With r2SCAN meta-GGA, we obtain for tetragonal Cu4 Pd1 Pt15 (P4/mmm) a nearest-neighbour Pt–Cu distance of 2.72 angstrom, a closest Pt–Pt contact distance of 2.72 angstrom and a nearest-neighbour Pd–Pt distance of 2.74 angstrom.

With r2SCAN+U, we obtain for trigonal Br6 Hg1 In1 U1 (P-31c) a CBM effective mass of 16.00 m₀.

With r2SCAN+SOC, we obtain for electrons in K2Ca(CO3)2 (R-3m) a (S²σ/τ)_max at room temperature subject to abs(S) ≥ 100 μV/K of 3.8 ×10¹⁰ W/(m K² s) and a (S²σ/τ)_max at T = 600 K subject to abs(S) ≥ 100 μV/K of 17 ×10¹⁰ W/(m K² s).

With HSE06 hybrid DFT, we obtain for Ga vacancy in Ga3AlO6 (R-3) (site 6c at 0 0 0.32) a zero-phonon line (ZPL) for electron capture at q = -2 of 3.36 eV, a lattice reorganization energy λ (e⁻ capture, initial q = -2) of 1.42 eV, an average phonon energy for electron capture in charge state -2 of 65 meV, a lower bound on the electron–phonon coupling strength (Huang–Rhys S) for electron capture at defect charge -2 of 21.9, a classical ΔEb for nonradiative electron capture at charge -2 of 0.66 eV and a photoluminescence peak energy for radiative recombination of a conduction-band electron with the defect in charge state -2 of 1.94 eV.

With r2SCAN meta-GGA, we obtain for rhombohedral C2 Ta1 Ti1 (R-3m) an electron–phonon coupling constant λ of 0.53, a relative contribution of the three lowest phonon branches to λ of 38 %, a superconducting transition temperature of 3.1 K, a Tc (anisotropic) of 3.4 K, a McMillan Tc of 3.8 K and an Allen–Dynes Tc of 3.9 K.

With DFT (PBEsol), we obtain for Fe3Al (Fm-3m) (-0.75% uniaxial strain along [110]) a density of states N(E) averaged over approximately EF ± 0.2 eV of 0.893 states/eV per atom, a Fermi velocity averaged over the Fermi surface of 2.374 10⁵ m/s, a spin polarisation in the vicinity of the Fermi level of -34.81 %, a maximum local spin moment of 2.302 μ_B, a MAE (positive for easy axis) of -0.007 meV/atom and an E_MCA/V (easy axis positive) of -0.095 MJ/m³. Experimentally, unstrained Fe3Al (D03, Fm-3m) has an ordered moment of 1.46 μB (for Fe, Fe1 site) and a magnetic anisotropy constant of -0.008 MJ/m³ (300 K, ordered).

With r2SCAN meta-GGA, we obtain for tetragonal Ce1 Pd2 Si2 (I4/mmm) a net magnetic moment μ of 0.16 Bohr magnetons per atom.

With r2SCAN+rVV10, we obtain for Ba6AuAs2N (P21/c) an absolute value of the nuclear quadrupole coupling constant of nitrogen of 0.586 MHz and a highest pure quadrupole resonance frequency of nitrogen of 0.541 MHz.